DFT results

Crystal	Space group	System	Functional	Remark	Result
Ta7Mo5	P4/mmm	spin-orbit: if heavy	Eliashberg theory (on r²SCAN's linear response, with PBEsol's spin-orbit correction)	-	superconducting T_c within the isotropic approximation to Eliashberg theory 0.9 K; anisotropic Eliashberg T_c (r2SCAN, with any spin-orbit correction) 1.2 K; λ 0.48; r2SCAN logarithmically averaged phonon energy ħω_log, with the spin-orbit coupling correction if any 16.0 meV; linear specific heat coefficient γ_el (r2SCAN, incl. any SOC correction) 33.39 mJ/(mol K²); clean-limit λ_L (r2SCAN, SOC-corrected where applicable) 37 nm
ZnGa2SiN4	I-42m	temperature: 300, grain: 20	Boltzmann equation in r²SCAN	-	average κ_L at room temperature (BTE, r2SCAN) 74.06 W m⁻¹ K⁻¹; lattice contribution to the thermal conductivity along the least conducting axis at room temperature, calculated by solving the BTE with the r²SCAN functional 73.78 W m⁻¹ K⁻¹; r2SCAN Boltzmann-transport lattice thermal conductivity anisotropy (highest/lowest direction) at room temperature 1.01; average relative linewidth ⟨Γ/ω⟩ at room temperature from the r2SCAN phonon Boltzmann equation 0.49 %; relative coherence contribution to the lattice thermal conductivity at room temperature (BTE, r2SCAN) 0.19 %; average lattice thermal conductivity at room temperature for a grain size of 20 nm (r2SCAN) 8 W m⁻¹ K⁻¹
La6SbAs3S2	C2/m	-	r²SCAN+rVV10	-	N_3p(E_F) of S in states/(eV·S atom) 0.044
Ir3PtCu2B3	Amm2	-	r²SCAN	-	E_form -0.19 eV atom⁻¹
Mg5Ag6Zn	Immm	-	r²SCAN	-	modulus of elasticity in shear 31.6 GPa; Young's modulus 83.0 GPa; Poisson's coefficient ν 0.31; crystallographic density D_x 6.57 g/cm³; hydrostatic bulk modulus 74.2 GPa; universal anisotropy 2.8
Cd–GaP(100) interface	-	-	r²SCAN with HSE06 band edges	this method failed a lab check: a barrier's change between two contacts on one III–V crystal; this method failed a lab check: a barrier's change between two nitrides or other such compounds on Si or Ge	Φ_Bn 1.49 eV; Φ_Bp 0.745 eV
CdMnCrS4	Imma	-	r²SCAN	-	net magnetization 1.00 μB per atom
Ta2Fe3Ge	R-3m	-	r²SCAN	-	E_form -0.23 eV atom⁻¹